SG4 predicts that AuAgMgCa (Cm) has a conventional cell volume (Z = 2) of 173.3 Å³.

SevenNet-0 (machine-learned potential) gives Zr3Mo3Bi2 (R32) a unit cell volume (hexagonal axes) of 496.1 Å³ and a number of formula units Z of 3.

PBEsol gives NiTl2F6 (P-3m1) a unit cell volume of 129.2 Å³ and a number of atoms in the cell of 9.

HSE06 gives CaTi2WO8 (C2/m) a unit-cell volume of 295.5 Å³ and a number of formula units Z of 2.

PET-OMat-S (machine-learned potential) gives Nb10Ta (C2/m) a unit cell volume (22 atoms) of 402.5 Å³ and a volume per atom of 18.30 Å³.

LDA predicts that ZnCdO2 (Pmmm) has a unit cell volume of 47.10 Å³ and a number of formula units Z of 1.

r2SCAN+rVV10 predicts that Cs5U2S4ICl8 (Immm) has a unit cell volume (Z = 2) of 1343 Å³ and a volume per atom of 33.58 Å³.

PBEsol predicts that Co3Rh (P-6m2) has a conventional cell volume (Z = 1) of 45.59 Å³.

PBEsol+D3(BJ) gives Rb2PBr5 (I4mm) a unit cell volume of 509.9 Å³ and a number of formula units Z of 2.

vdW-DF3-opt1 gives PdMo (Pmma) a unit cell volume of 59.48 Å³, a number of atoms in the cell of 4 and a volume per atom of 14.87 Å³.

r2SCAN+rVV10 gives Bi2Ga2Sr (P2/m) a cell volume of 619.4 Å³ and a number of formula units Z of 4.

r2SCAN+U gives NiCs4O2Br3 (P2_1/m) a volume of the conventional unit cell (Z = 2) of 739.6 Å³.